Simulation summary

vanadium pentoxide (V2O5) (space group P2_1/c)
functional: r2SCAN+rVV10
unit cell volume (14 atoms): 195.9 Å³
volume per atom: 13.99 Å³

Y2TeSeH2 (space group P-6m2)
functional: DFT-r2SCAN
unit cell volume (6 atoms): 108.7 Å³

ordered Sn0.25Si0.75O2 (space group C2)
functional: rigid-ion Morse (force field)
unit cell volume: 354.5 Å³
number of atoms in the cell: 24

cadmium sulfide (CdS) (space group P6_3mc)
functional: DFT-PBEsol
unit cell volume: 201.0 Å³
number of formula units Z: 4
volume per atom: 25.13 Å³

Cs2TeO3 (space group P321)
functional: DFT-PBE
unit cell volume (12 atoms): 338.0 Å³
volume per atom: 28.17 Å³

Ni2GaSb (space group Pmn2_1)
functional: DFT-PBEsol
unit cell volume (8 atoms): 117.9 Å³

CeNi2Al3 (space group P6/mmm)
functional: revTPSS
unit cell volume (Z = 1): 94.80 Å³

Ta5W3N8 (space group C2/m)
functional: DFT-r2SCAN
unit cell volume (Z = 2): 334.8 Å³

LaPdSn3 (space group I4mm)
functional: r2SCAN+rVV10
unit cell volume (10 atoms): 253.5 Å³
volume per atom: 25.35 Å³

cobalt (Co) (space group I4/mmm)
functional: DFT-PBE
unit cell volume: 22.21 Å³
number of atoms in the cell: 2

CaMo2Si2C (space group P4/mmm)
functional: DFT-r2SCAN
unit cell volume: 95.22 Å³
number of formula units Z: 1

Be2SSe (space group P-4m2)
functional: PET-MAD-S 1.6 (machine-learned potential)
unit cell volume: 63.08 Å³
number of formula units Z: 1

CdGa4As4Se (space group R3m)
functional: HSE06+D3
unit cell volume (hexagonal axes, Z = 3): 690.6 Å³

EuCoGe3 (space group I4mm)
functional: DFT-PBEsol
unit cell volume: 175.9 Å³
number of formula units Z: 2

As5P3 (space group P3m1)
functional: r2SCAN+D3(BJ)
unit cell volume (8 atoms): 185.8 Å³
volume per atom: 23.22 Å³

Cs3Cu2I5 (space group Pnma)
functional: LAK
unit cell volume: 1763 Å³
number of atoms in the cell: 40
volume per atom: 44.07 Å³